DFT results

1. VSnSe2S2 (P3m1): LDA (remark: another spin order may be lower) net moment 1.04 μB/formula unit
2. SrCa4O5 (R-3m): r2SCAN+rVV10 magnetic moment 0.00 μB per formula unit
3. Na3Cu3OTe2 (P31m): r²SCAN magnetic moment 0.00 μB/formula unit
4. Hf3Te2 (I4/mmm): r2SCAN+D4 magnetic moment 0.00 μB per formula unit
5. GeAsTe3 (P21/m): r2SCAN+rVV10 total spin moment 0.00 μB per formula unit
6. LiCaSb (P63/mmc): r²SCAN net magnetic moment 0.00 μB/formula unit
7. CeNi4Pb (F-43m): r²SCAN magnetic moment 0.9 μB/formula unit
8. FeIr3 (Pm-3m): LDA magnetic moment 0.00 μB/formula unit
9. Cs2MnGeCl6 (Fm-3m): r²SCAN total magnetic moment 0.00 μB per formula unit
10. YMoO3 (Pnma): r2SCAN+U net magnetic moment 0.00 μB per formula unit
11. PtAg (P-6m2): r²SCAN total spin moment 0.00 μB per formula unit
12. cubic GdNiSb: r²SCAN magnetic moment 0.00 μB per formula unit
13. Be7Si2O11 (C222): r²SCAN magnetic moment 0.00 μB per formula unit
14. BaMnSb2O8 (C2/m): HSE (remark: another spin order may be lower) total spin moment 3.0 μB/formula unit
15. Ge3SiO8 (P3221): r2SCANh magnetic moment 0.00 μB per formula unit
16. Dy4HgS2 (Cmcm): r²SCAN (remark: 4f moments left out) net magnetic moment 0.00 μB per formula unit
17. CsTlBr3 (Fm-3m): HSEsol magnetic moment 0.00 μB per formula unit
18. Ac2SeS (R-3m): r²SCAN magnetic moment 0.00 μB/formula unit
19. Fe3B (triiron boride) (Pnma): HSE net magnetic moment 7.59 μB/formula unit
20. Ru4Ag2CuNi5 (Cm): r²SCAN (remark: another spin order may be lower) net moment per formula unit 9.56 μB
21. CrS (chromous sulfide) (C2/c): vdW-DF2 (remark: in its own antiferromagnetic order) total magnetic moment 0.00 μB per formula unit
22. BiNiIO6 (P312): r2SCAN+U total spin moment 0.00 μB/formula unit
23. CoPtNi2 (Pmmm): GGA-PBE (remark: another spin order may be lower) total magnetic moment per formula unit 3.45 μB
24. Tl2WO4 (thallous tungstate) (P-3m1): HSE magnetic moment per formula unit 0.00 μB
25. MnFe2Sn3 (Cmmm): r²SCAN net magnetic moment 7.69 μB/formula unit
26. Bi2MgInO6 (R3): r²SCAN net moment per formula unit 1.0 μB
27. SrCaBr4 (R-3m): vdW-DF3-opt2 total spin moment per formula unit 0.00 μB
28. Dy2NiAs2 (P63/mmc): r²SCAN (remark: 4f moments left out) net moment 0.00 μB/formula unit
29. Sc3C2Cl (P-3m1): r²SCAN magnetic moment 0.00 μB per formula unit
30. SrPu4O12 (C2/m): r2SCAN+U total magnetic moment 10.00 μB per formula unit
31. Y2MgSe4 (Fd-3m): r²SCAN total magnetic moment 0.00 μB/formula unit
32. Ba2Rh3PtP4 (C222): r²SCAN magnetic moment 0.00 μB per formula unit